Computed values

LDA gives GaInAsSb in #156 (+0.75% (112̄0) biaxial strain) a volume of 28.1 Å³ per atom.